Calculated properties

Ca2As2O7 [P-1] was studied in HSE06 hybrid DFT, where its calculated energy gap equals 5.54 eV.
Ca4RhGa3 [Pmm2] was studied in SevenNet-l3i5 (machine-learned potential), where its formation energy from the elements equals -0.52 eV/atom.
Within r2SCAN meta-GGA, CuZn4Al [Fmmm] is found to have a formation energy from the elements of -0.01 eV/atom.
The (001) facet of BaBe2N2 [I4/mcm] was studied in r2SCAN meta-GGA (remark: may be polar), where its surface energy per unit area equals 1.69 J/m².
SrPtGeSi2 [I4mm] was studied in r2SCAN meta-GGA, where its L* equals 74, its a* equals 3, its CIE b* equals 0.00 and its CIE 1976 a,b chroma equals 3.
Eu(BF4)Cl [Pmn21] was studied in r2SCAN meta-GGA, where its B quadrupolar coupling magnitude equals 0.232 MHz, its highest nuclear quadrupole resonance frequency of boron equals 0.126 MHz, its principal component of the electric field gradient at the chlorine site equals 0.88 ×10²¹ V/m², its electric field gradient asymmetry η at the chlorine nucleus equals 0.44, its Cl quadrupolar coupling magnitude equals 1.74 MHz and its highest nuclear quadrupole resonance frequency of chlorine equals 0.895 MHz.
Within HISS, LiCuInAlSe4 [I-4] is found to have a polycrystalline transverse sound velocity of 2.217 km s⁻¹ and a Debye characteristic temperature from elastic data of 257.1 K.
Co3In2Ge2 [C2/m] was studied in r2SCAN meta-GGA, where its total magnetic moment per atom equals 0.00 μB per atom.
Within r2SCAN meta-GGA, Cs2LiCuF6 [P-3m1] is found to have a distance to the convex hull of 0.0 meV/atom, an E_coh of 3.82 eV/atom and a density ρ of 4.47 g/cm³.
Y6GeTe5 [C2/m] was studied in r2SCAN+rVV10, where its L* equals 57, its a* equals -5, its CIE b* equals -3 and its CIE 1976 a,b chroma equals 5.
Within HSE06 hybrid DFT, Ag2InGaS4 [I-4] is found to have a calculated energy gap of 1.85 eV.
Within r2SCAN meta-GGA, Sm3NiGaS7 [P63] is found to have a bulk modulus B of 65 GPa.
The (110) facet of YHfRu2 [P4/mmm] (YHfRu2-terminated, with YHfRu2 beneath) was studied in r2SCAN meta-GGA, where its displacement of surface yttrium atoms away from the middle of the slab equals 0.27 Å, its displacement of surface hafnium atoms away from the middle of the slab equals -0.19 Å and its displacement of surface ruthenium atoms away from the middle of the slab equals -0.12 Å.
Within r2SCAN meta-GGA, HgCdTe2 [P-4m2] is found to have a valence band edge slope dE_v/dT at room temperature with fixed lattice parameters of 0.06 meV/K, a VBM ZPR (fixed lattice) of 13 meV and a valence band edge shift at room temperature (fixed lattice) of 14 meV.
Within HSE12s, Ta2NbSi3C6 [P3m1] is found to have an atomic volume of 12.1 Å³/atom.
Zr6MnZn5 [Immm] was studied in r2SCAN meta-GGA, where its average DOS within approximately ±0.4 eV of the Fermi level equals 0.522 states/eV per atom.
Within r2SCAN meta-GGA, Ta3OsSi3 [Cmcm] is found to have a shear modulus G of 110 GPa and a Young's modulus of elasticity of 286 GPa.
TiRh4Al5 [P4/mmm] was studied in r2SCAN meta-GGA, where its d ln M/d ln V equals 8.32 and its bulk modulus −V(∂P/∂V) equals 178 GPa.
Within HSE06 hybrid DFT, C9H10ClNO5S [P-1] is found to have a calculated E_g^dir of 3.04 eV and a calculated band gap with SOC of 3.04 eV.
KNa(SH)2 [C2/m] was studied in r2SCAN+rVV10, where its atomic volume equals 19.0 Å³/atom.
Cs6SBr4 [R-3c] was studied in r2SCAN+rVV10, where its average Bader charge of Cs equals 0.80 e, its average Bader charge of S equals -1.43 e and its average Bader charge of Br equals -0.84 e.
Within r2SCAN meta-GGA, the (111) facet of Co3Al2B2 [Cmmm] (non-spin-polarized) is found to have an E_vac − E_F of 4.91 eV.
C13H14BClN4O4 [P-1] was studied in r2SCAN+rVV10, where its C 2p electron count per atom (filled states) equals 2.6, its occupied C 2p band center relative to the valence band maximum equals -5.16 eV, its H 1s electron count per atom (filled states) equals 0.6, its occupied H 1s band center relative to the valence band maximum equals -5.99 eV, its B 2p electron count per atom (filled states) equals 1.3 and its occupied B 2p band center relative to the valence band maximum equals -4.83 eV.
Within r2SCAN shifted to the HSE06 gap, U2V2O11 [P21/c] is found to have a RI (long-wavelength limit) of 1.94, an electronic part of the relative permittivity (ε_el) of 3.75, a refractive index at a wavelength of 589 nm of 1.99, a Δn (long-wavelength limit) of 0.126, a birefringence at 589 nm of 0.121 and a V-number of 26.